First-principles data

Heusler Co2ZrSn was studied in DFT-r2SCAN, where its average frequency weighted by the Co partial VDOS equals 177 1/cm, its average frequency weighted by the Zr partial VDOS equals 186 1/cm and its average frequency weighted by the Sn partial VDOS equals 151 1/cm.

MgNiO2 in Pmmm (-4.5% uniaxial strain along [001]) was studied in HSE06+BSE, where its E_B of the lowest-lying direct exciton equals 3.474 eV.

Si7C in Pmm2 (-2.4% uniaxial strain along [010]) was studied in DFT-r2SCAN, where its frequency of the lowest Γ-point optical mode (negative values denote imaginary frequencies) equals 134.2 1/cm.

Within DFT-r2SCAN, BaMgPd in P4/nmm, no. 129 is found to have a Ba 5d contribution to N(E_F) in states per eV per Ba atom of 0.40 and a Pd 4d contribution to N(E_F) in states per eV per Pd atom of 0.067.

Within r2SCAN+rVV10, C8H8O in P21/c, no. 14 is found to have a main component V_zz of the EFG tensor at O of -17.9 ×10²¹ V/m², an asymmetry parameter of the electric field gradient at O of 0.24, an O quadrupolar coupling constant C_Q (absolute value) of 11.1 MHz and a highest O NQR frequency of 3.30 MHz.

Holes in YAg3P2S8 in C2/c was studied in HSE06+SOC, where its S (900 K, doping 1e+18 cm⁻³) equals 772 μV/K, its S (900 K, doping 1e+19 cm⁻³) equals 573 μV/K, its S (900 K, doping 1e+20 cm⁻³) equals 375 μV/K and its S (900 K, doping 1e+21 cm⁻³) equals 179 μV/K.

Within r2SCAN+rVV10 with HSE06 band edges, the hexagonal BeO(10-10)/orthorhombic BeSiN2(010) heterojunction is found to have a hole barrier from BeO into BeSiN2 of -1.46 eV and an electron barrier from BeSiN2 into BeO of 1.63 eV.

BaPd2P in Cmmm, no. 65 was studied in DFT-r2SCAN, where its Pd–P nearest-neighbor distance equals 2.41 Å and its Ba–Pd nearest-neighbor distance equals 3.24 Å.

Within DFT-r2SCAN, CsLiTiS3 in Cmcm, no. 63 is found to have an energy above the convex hull of 17 meV/atom, an energy of cohesion of 4.22 eV atom⁻¹ and a calculated density of 3.26 g/cc.

Y2Ag2Al3 in C2/m, no. 12 was studied in DFT-r2SCAN, where its free-carrier plasma energy without interband screening equals 3.50 eV, its minimum unscreened plasma energy over polarizations equals 2.97 eV, its lowest bulk plasmon energy equals 13.42 eV, its quasi-static Q_LSPR (−ε_1/ε_2) at 633 nm equals 0.25, its solar absorptivity of the opaque material equals 41 % and its T_lum (film thickness 10 nm) equals 30 %.

a LuSi contact on 6H-SiC(000-1) was studied in DFT-r2SCAN, where its interface energy equals 2.03 J/m².

V3B2 in P4/mbm, no. 127 (+1.6% (001) biaxial strain, out-of-plane dimension fixed) was studied in DFT-PBEsol, where its electronic DOS in a window of about ±0.2 eV centered on the Fermi energy equals 0.405 states/eV per atom, its strain energy E_s equals 9.764 meV/atom and its average in-plane normal stress (+ tensile, − compressive) equals 10.01 GPa.

Within DFT-r2SCAN, Cs2UO2Cl4 in C2/m, no. 12 (biaxially strained by +1.5% in the (010) plane) is found to have a longest Cs bond length in the first coordination shell of 3.887 Å and a strain perpendicular to the (010) plane of -1.175 %.

Within HSEsol, Pd3Ni3GeSi5 in P4mm, no. 99 is found to have an electronic DOS in a window of about ±0.4 eV centered on the Fermi energy of 0.219 states/eV per atom.

Within DFT-r2SCAN, YTiGe (101) in I4/mmm, no. 139 (top layer a half layer of Ti, then Y) is found to have a scalar surface stress ½ Tr f (positive if tensile) of 1.2 N/m.

Cs2ScLuS4 in P-3m1 was studied in DFT-r2SCAN, where its frequency of the lowest Γ-point optical mode (negative values denote imaginary frequencies) equals 42.80 1/cm, its relative permittivity ε_r (electronic contribution, averaged over directions) equals 5.018, its long-wavelength index of refraction (isotropic average) equals 2.240 and its birefringence Δn (n_e − n_o) equals -0.161.